IrSe2 (Pnma) by r2SCAN shifted to the HSE06 gap → long-wavelength refractive index 4.04, high-frequency dielectric constant 16.3, index of refraction at 589 nm 5.08, zero-frequency electronic birefringence Δn(0) 0.360, birefringence Δn at 589 nm 0.558, threshold energy for direct absorption of 1 per micrometer 1.11 eV
rubidium potassium bismuth antimonide Rb4K2BiSb (P-6m2, no. 187) by r2SCAN+rVV10 shifted to the HSE06 gap → long-wavelength refractive index 2.65, high-frequency dielectric constant 7.02, index of refraction at 589 nm 2.70, zero-frequency electronic birefringence Δn(0) 0.154, birefringence Δn at 589 nm 0.180, threshold energy for direct absorption of 1 per micrometer 0.80 eV
radium gadolinium iron oxide RaGdFe2O5 (P4/mmm, no. 123) by r2SCAN+U shifted to the HSE06 gap → long-wavelength refractive index 2.64, high-frequency dielectric constant 6.97, zero-frequency electronic birefringence Δn(0) 1.015, birefringence Δn at 589 nm 1.879, threshold energy for direct absorption of 1 per micrometer 1.52 eV, calculated onset energy in excess of the band gap E_g 0.03 eV
barium lanthanum indium sulfide BaLa2In2S7 (Pbam, no. 55) by r2SCAN shifted to the HSE06 gap → long-wavelength refractive index 2.50, high-frequency dielectric constant 6.25, index of refraction at 589 nm 2.68, zero-frequency electronic birefringence Δn(0) 0.022, birefringence Δn at 589 nm 0.018, threshold energy for direct absorption of 1 per micrometer 2.58 eV
thallium scandium uranium selenide Tl4Sc3USe8 (R-3m, no. 166) by r2SCAN+rVV10 shifted to the HSE06 gap → long-wavelength refractive index 3.11, high-frequency dielectric constant 9.68, index of refraction at 589 nm 2.86, zero-frequency electronic birefringence Δn(0) 0.176, birefringence Δn at 589 nm 0.487, threshold energy for direct absorption of 1 per micrometer 0.91 eV
terbium iridium iodide Tb6IrI10 (P-1, no. 2) by r2SCAN+rVV10 shifted to the HSE06 gap → long-wavelength refractive index 2.97, high-frequency dielectric constant 8.82, index of refraction at 589 nm 2.47
C2H20CuLi2N6O22P6 (P-1, no. 2) by r2SCAN+rVV10 shifted to the HSE06 gap → long-wavelength refractive index 1.51, high-frequency dielectric constant 2.29, index of refraction at 589 nm 1.52, zero-frequency electronic birefringence Δn(0) 0.071, birefringence Δn at 589 nm 0.074, Abbe number 86
Na2Mo2O5(SeO3)2 (C2/c, no. 15) by r2SCAN shifted to the HSE06 gap → long-wavelength refractive index 2.03, high-frequency dielectric constant 4.12, index of refraction at 589 nm 2.10, zero-frequency electronic birefringence Δn(0) 0.177, birefringence Δn at 589 nm 0.196, Abbe number 21
Cr2(PO4)I (P21/c, no. 14) by r2SCAN+U shifted to the HSE06 gap → long-wavelength refractive index 1.93, high-frequency dielectric constant 3.73, index of refraction at 589 nm 1.98, zero-frequency electronic birefringence Δn(0) 0.095, birefringence Δn at 589 nm 0.116, Abbe number 25
(NH4)2B12H12 (Fm-3, no. 202) by r2SCAN+rVV10 shifted to the HSE06 gap → long-wavelength refractive index 1.69, high-frequency dielectric constant 2.86, index of refraction at 589 nm 1.71, Abbe number 42, threshold energy for direct absorption of 1 per micrometer 7.50 eV, calculated onset energy in excess of the band gap E_g 0.47 eV
potassium sodium magnesium chloride KNaMgCl4 (P21/m, no. 11) by r2SCAN+rVV10 shifted to the HSE06 gap → long-wavelength refractive index 1.58, high-frequency dielectric constant 2.49, index of refraction at 589 nm 1.60, zero-frequency electronic birefringence Δn(0) 0.008, birefringence Δn at 589 nm 0.008, Abbe number 50
zinc vanadium oxide ZnV3O7 (Pnma, no. 62) by r2SCAN+U shifted to the HSE06 gap → long-wavelength refractive index 2.05, high-frequency dielectric constant 4.20, index of refraction at 589 nm 2.11, zero-frequency electronic birefringence Δn(0) 0.198, birefringence Δn at 589 nm 0.204, Abbe number 22
rubidium gold iodide RbAuI2 (R-3m, no. 166) by r2SCAN shifted to the HSE06 gap with spin–orbit coupling → long-wavelength refractive index 1.68, high-frequency dielectric constant 2.84, index of refraction at 589 nm 1.73, zero-frequency electronic birefringence Δn(0) 0.278, birefringence Δn at 589 nm 0.316, Abbe number 23
BaSrPI (R3m, no. 160) by r2SCAN+rVV10 shifted to the HSE06 gap → long-wavelength refractive index 2.32, high-frequency dielectric constant 5.41, index of refraction at 589 nm 2.68, zero-frequency electronic birefringence Δn(0) 0.004, birefringence Δn at 589 nm 0.105, threshold energy for direct absorption of 1 per micrometer 2.16 eV
Ba-Ca-Cd-Bi compound BaCaCdBi2 (Cmc21, no. 36) by r2SCAN+rVV10 shifted to the HSE06 gap → long-wavelength refractive index 3.63, high-frequency dielectric constant 13.2, index of refraction at 589 nm 4.83, zero-frequency electronic birefringence Δn(0) 0.088, birefringence Δn at 589 nm 0.139, threshold energy for direct absorption of 1 per micrometer 0.72 eV
lithium iodide LiI (P63mc, no. 186) by r2SCAN+rVV10 shifted to the HSE06 gap → long-wavelength refractive index 1.81, high-frequency dielectric constant 3.26, index of refraction at 589 nm 1.85, zero-frequency electronic birefringence Δn(0) 0.006, birefringence Δn at 589 nm 0.007, Abbe number 28; vs measured: LiI (Fm-3m): refractive index 1.955 (at 589 nm, 298 K); LiI (phase not stated): electronic permittivity 3.8 (4 K)